Simulation summary

Compound; Method; Remark; Result
junction between AlAs₁₋ₓPₓ (x = 0.3125) and InₓAl₁₋ₓP (x = 0.625) grown on GaAs(001); HSE06 + spin-orbit coupling; -; "electron barrier from the first layer into the second 0.275 eV; hole barrier from the first layer into the second -0.020 eV; theoretical first layer's gap 1.930 eV; theoretical second layer's gap 2.185 eV"
junction between SrHfO₃ and La₀.₅Bi₀.₅Ga₀.₅In₀.₅O₃ grown on SrHfO₃(001); a dielectric-dependent hybrid + spin-orbit coupling; this method failed a lab check: barrier for electrons; electron barrier from the first layer into the second -1.573 eV
junction between InₓGa₁₋ₓAs (x = 0.875) and Al₀.₅₆₂₅Ga₀.₄₃₇₅As₀.₃₁₂₅Sb₀.₆₈₇₅ grown on In₀.₃₇₅Al₀.₆₂₅As(001); HSE06 + spin-orbit coupling; -; "electron barrier from the first layer into the second 1.05 eV; hole barrier from the first layer into the second -0.272 eV; theoretical first layer's gap 0.376 eV; theoretical second layer's gap 1.16 eV"
GaAs0.75P0.25/Al0.25Ga0.75As0.8125P0.1875 on GaAs(001); HSE06 + spin-orbit coupling; -; "electron barrier from the first layer into the second 0.129 eV; hole barrier from the first layer into the second 0.132 eV; theoretical first layer's gap 1.51 eV; theoretical second layer's gap 1.77 eV"
junction between ZnSe₁₋ₓTeₓ (x = 0.6875) and CdₓMg₁₋ₓSe (x = 0.375) grown on InP(001); HSE06 + spin-orbit coupling; -; "electron barrier from the first layer into the second -0.512 eV; hole barrier from the first layer into the second 1.219 eV; theoretical first layer's gap 1.854 eV; theoretical second layer's gap 2.562 eV"
junction between Hg₀.₄₃₇₅Zn₀.₅₆₂₅S₀.₆₂₅Se₀.₀₆₂₅Te₀.₃₁₂₅ and Hg₀.₀₆₂₅Mg₀.₉₃₇₅S₀.₆₈₇₅Te₀.₃₁₂₅ grown on InP(001); HSE06 + spin-orbit coupling; -; "electron barrier from the first layer into the second 1.037 eV; hole barrier from the first layer into the second 0.482 eV; theoretical first layer's gap 1.020 eV; theoretical second layer's gap 2.539 eV"
β-Al0.25In0.25Ga1.5O3/β-AlGaO3 on β-Ga2O3(−201); a dielectric-dependent hybrid + spin-orbit coupling; -; "electron barrier from the first layer into the second 0.700 eV; theoretical first layer's gap 5.05 eV; theoretical second layer's gap 6.05 eV"
junction between CdSe and HgₓCd₁₋ₓSe (x = 0.5625) grown on GaSb(001); HSE06 + spin-orbit coupling; -; "electron barrier from the first layer into the second -0.670 eV; hole barrier from the first layer into the second -0.318 eV; theoretical first layer's gap 1.39 eV; theoretical second layer's gap 0.401 eV"